C4H6S4 (P-1)
functional: r2SCAN+D4
total magnetic moment: 0.00 μB/formula unit

HfFeC (P-62m)
functional: r2SCAN
total magnetic moment per formula unit: 0.35 μB

Rb3Ag2F11 (I4/mmm)
functional: r2SCAN
total magnetization: 0.00 μB per formula unit

Co5Ni3 (Cmmm)
functional: PBEsol+SOC
net magnetic moment: 10.15 μB/formula unit